DFT results

formula; space group; theory; remark; magnetic moment [μB/formula unit]
niobium sulfide Nb3S4; P63mc, No. 186; r²SCAN+rVV10; -; 0.00
barium thorium titanium oxide Ba2ThTiO6; R-3, No. 148; r²SCAN; -; 0.00
strontium manganese arsenide Sr4MnAs4; P42/nmc, No. 137; r²SCAN; -; 3.00
cobalt manganese oxide Co2Mn3O8; R-3m, No. 166; r²SCAN; -; 3.00
erbium vanadium oxide Er2V2O7; Fd-3m, No. 227; r²SCAN; 4f moments left out; 2.00
HfTiMn3SiH3; R3m; GGA-PBEsol; -; 0.00
mercury tantalum oxide HgTaO3; R-3, No. 148; r²SCAN+U; -; 0.00
La3HgO2; P4mm; r²SCAN; the magnetic order is undecided; 0.77
Li4NbCo3O8; R-3m; r²SCAN; another spin order may be lower; 10.00
rutile molybdenum dioxide; P42/mnm, No. 136; LDA; -; 1.49
molybdenum iron iridium germanide MoFeIrGe; F-43m, No. 216; GGA-PBEsol; not the ground state; 2.15
Tl2BaHgF6; R-3; GGA-PBEsol; -; 0.00
rhombohedral BiFeO3; R3c; GGA-PBEsol; not the ground state; 3.90
indium(I) chloride; Pm-3m, No. 221; HSEsol; -; 0.00
GdGaAl2O6; Cm; r²SCAN; another spin order may be lower; 7.0
CsRbRuCl4Br2; I-4m2, No. 119; HSEsol; another spin order may be lower; 2.00
rubidium cadmium hafnium fluoride RbCdHfF7; Cmcm, No. 63; r²SCAN; -; 0.00
barium tin tantalum oxide Ba5SnTa36O96; C2, No. 5; r²SCAN; -; 0.00
potassium lanthanum manganese oxide KLa2MnO5; Immm, No. 71; r²SCAN; another spin order may be lower; 4.00
Nb5Ir5Ga3As2; I-4m2; r²SCAN; -; 0.00
TaVO3F4; Pm; r²SCAN; -; 0.00
iron cobalt germanide Fe2CoGe; F-43m, No. 216; r²SCAN; -; 5.8
RuTeS; P-3m1; r²SCAN+rVV10; -; 0.00
manganese iron telluride MnFeTe2; P-4m2, No. 115; BEEF-vdW; other calculations of this phase find no net moment; 3.95
manganese aluminum telluride MnAlTe; F-43m, No. 216; LDA; not the ground state; 3.60
intermetallic GdFe4Al8; I4/mmm, No. 139; r²SCAN; -; 0.02
barium lead oxide Ba3Pb2O7; I4/mmm, No. 139; r²SCAN; -; 0.00
Ca4Sb2N; I4/mmm, No. 139; r²SCAN+rVV10; -; 0.00
cesium lead fluoride; Ima2, No. 46; r²SCAN+rVV10; -; 0.00
intermetallic Pd2Al; Pnma, No. 62; r²SCAN; -; 0.00
lithium cadmium chloride LiCdCl3; Pnma, No. 62; r²SCAN+rVV10; -; 0.00
NiAl3Ge3; P4/nmm; r²SCAN; -; 0.00